Calculated properties

tetragonal BiPd₂ [I4/mmm]; r2SCAN; ΔH_f: -0.23 eV/atom
trigonal AsO₆PtTl [P312]; PBEsol; stiffness matrix element C33: 155.2 GPa; stiffness matrix element C44: 45.88 GPa; isotropic Poisson ratio (VRH): 0.320; longitudinal wave velocity of the polycrystalline aggregate: 5.028 km/s; speed of sound (shear waves, polycrystal): 2.589 km/s; Θ_D (elastic): 378.9 K
orthorhombic Te₂W [Pnma]; HSE06+D3(BJ); near-Fermi-level density of states (DOS, window half-width ≈ 0.4 eV): 0.168 states/eV per atom
Y(0001) contact to monolayer WSe₂; r2SCAN+rVV10; work of separation without relaxation: 1.924 J/m^2; interfacial spacing: 2.417 Å; work function Φ of the contact: 3.341 eV; vacuum level (VL) shift due to the added sheet: 1.077 eV
triclinic Ce₄Ga₂O₄S₅ [P1]; r2SCAN; magnetic moment per atom: 0.13 μ_B/atom
rhombohedral Ba₂PPd₆Si [R3̄m]; r2SCAN; plasma energy ħω_p: 2.99 eV; Fermi-surface rms average of v_F: 4.11 ×10⁵ m/s; ρλ: 25.0 ×10⁻¹⁶ Ω m²; minimum plasma energy ħω_p: 2.39 eV; ω_p,max: 3.25 eV; resistivity scaling figure of merit ρλ for the best axis: 22.2 ×10⁻¹⁶ Ω m²
Ca2Rh5InSi2 [P4/mbm]; r2SCAN; EFG V_zz (Ca): 2.64 ×10²¹ V/m²; calcium electric field gradient (EFG) asymmetry parameter: 0.87; magnitude of e²qQ/h at the Ca site: 2.60 MHz; frequency of the uppermost Ca NQR line: 0.512 MHz; EFG V_zz (In): 8.29 ×10²¹ V/m²; indium electric field gradient (EFG) asymmetry parameter: 0.00
monoclinic H₃K₅O₁₄S₅ [C2/m]; r2SCAN; conduction-band effective mass along b: 5.1 mₑ; effective electron mass at 8° to the [101̄] direction: 39 mₑ
triclinic SScSe [P1̄]; r2SCAN shifted to the HSE06 gap; calculated optical absorption onset relative to E_g: 0.05 eV; direct absorption edge (α = 10 μm⁻¹): 2.10 eV; ideal solar cell efficiency for a 0.5 μm thick absorber with direct absorption only: 22.3 %
monoclinic AtBr₅La₂ [Pm]; r2SCAN+rVV10; effective mass of holes at an angle of 2° to [101]: 1.1 mₑ; m*_h,b: 1.4 mₑ; [101̄] hole mass: 6.6 mₑ
L12 Mg₃Sn; r2SCAN; average volume per atom: 22.1 Å3/atom
monoclinic Fe₂MnO₁₂P₃ [Pm]; r2SCAN+U; magnetic moment per atom: 0.00 μ_B/atom
rhombohedral Cs₃I₈SrTl₃ [R3̄m]; r2SCAN+rVV10; distance to the convex hull: 47 meV/atom; cohesive energy E_c: 2.89 eV/atom; mass density: 4.58 g/cm³; ΔH_f (incl. SOC): -1.315 eV/atom
monoclinic B₂O₅Th [C2/c]; r2SCAN; root-mean-square displacement of Th along one axis at 298 K: 0.074 Å; root-mean-square displacement of B along one axis at 298 K: 0.092 Å; root-mean-square displacement of O along one axis at 298 K: 0.117 Å
Ni5SnS [P4/mmm]; r2SCAN; resistivity–mean free path product along the worst axis: 14.8 ×10⁻¹⁶ Ω m²; current spin polarization: 18 %
orthorhombic Al₂AsNi₈ [Immm]; r2SCAN; calculated E_gap: 0.00 eV